Calculated properties

| Compound | Space group | Functional | Result |
|---|---|---|---|
| BaCu3Sb2 | C2/m | r2SCAN meta-GGA | Sb 5p orbital occupancy per atom 4.3; band center ε_5p − EF of occupied Sb states -2.98 eV |
| LaAl5 | P6/mmm | r2SCAN meta-GGA | La 5d orbital occupancy per atom 2.3; band center ε_5d − EF of occupied La states -2.42 eV; La 4f orbital occupancy per atom 0.2; band center ε_4f − EF of occupied La states -1.26 eV; Al 3p orbital occupancy per atom 2.1; band center ε_3p − EF of occupied Al states -3.75 eV |
| Sc4Ru7As6 | Im-3m | r2SCAN meta-GGA | Sc 3d orbital occupancy per atom 1.8; band center ε_3d − EF of occupied Sc states -2.97 eV; Ru 4d orbital occupancy per atom 7.4; band center ε_4d − EF of occupied Ru states -2.70 eV; As 4s orbital occupancy per atom 1.5; band center ε_4s − EF of occupied As states -12.36 eV |
| Cs3Ca2PaTe6 | C2/m | r2SCAN+rVV10 | Cs 5p orbital occupancy per atom 6.0; DOS-weighted average of E − E_VBM over occupied Cs 5p states -8.23 eV; Pa 6d orbital occupancy per atom 2.8; Pa 5f orbital occupancy per atom 1.7; DOS-weighted average of E − E_VBM over occupied Pa 5f states -0.49 eV; Te 5s orbital occupancy per atom 1.8 |